Computed values

r2SCAN+U run on Sr2UZrO6 (strontium uranium zirconium oxide) (P21/c) finished: electric field gradient Vzz at Sr = -5.32 ×10²¹ V/m², quadrupole asymmetry parameter for strontium = 0.13, size of the Sr NMR quadrupolar coupling CQ = 39.3 MHz, frequency of the uppermost Sr NQR line = 6.53 MHz, electric field gradient Vzz at Zr = 1.79 ×10²¹ V/m², quadrupole asymmetry parameter for zirconium = 0.46